Computed values

compound & space group & system & theory & remark & result & lab value \\
\hline
cubic AgRhSr$_{2}$ & Fm$\bar{3}$m & - & r²SCAN & - & mean atomic volume 25.9 Å3/atom & - \\
cubic BaInPd & P2$_{1}$3 & - & GGA-PBEsol & - & ω$_{log}$ 5.5 meV; clean-limit London penetration depth 84 nm; superconducting coherence length in the clean limit 1063 nm; λ⟨ω²⟩ 31 meV² & - \\
orthorhombic Ni$_{2}$Sc$_{2}$Si & Cmce & - & r²SCAN & - & magnetization M 0.00 μB per atom & - \\
tetragonal ordered SrMo$_{0.5}$W$_{0.5}$O$_{4}$ & I$\bar{4}$ & - & GGA-PBEsol & - & formation energy from the elements -2.68 eV per atom & - \\
tetragonal Cl$_{5}$CsLa$_{2}$ & I4/mcm & - & HSE06+D3 & - & magnetization M 0.00 μB per atom & - \\
rhombohedral Al$_{3}$FeO$_{8}$Zn$_{2}$ & R$\bar{3}$m & - & r2SCAN+U & - & mean atomic volume 9.8 Å3/atom & - \\
CaMn2O4 & I41/a & - & GGA-PBEsol & not the ground state & largest single-site spin moment (m$_{max}$) 3.544 μB & CaMn2O4 (orthorhombic, Pbcm): ordered moment 3.6 μB (for Mn, 4.2 K) \\
triclinic Ca$_{2}$Cu$_{3}$Mn$_{3}$O$_{12}$ & P$\bar{1}$ & - & r2SCAN+U & the magnetic order is undecided & magnetization M 0.20 μB per atom & - \\
CuAgAl2S4 & I-4 & - & GGA-PBEsol & - & mean atomic volume 19.3 Å3/atom & - \\
monoclinic ordered Cd$_{0.5}$Mg$_{0.5}$Cl$_{2}$ & C2/m & two-dimensional (2D) nanosheet, number of layers: 3 & PBE+D3(BJ) & - & cleaving energy 0.20 J/m2 & - \\
zinc-blende boron monoarsenide & - & at a pressure of 12 GPa & GGA-PBEsol & - & B$_{0}$ 188 GPa & BAs (cubic, F-43m) at ambient pressure: bulk modulus 148 GPa \\
rhombohedral AgF$_{5}$Li$_{3}$ & R$\bar{3}$c & - & r²SCAN & - & formation energy from the elements -2.33 eV per atom & - \\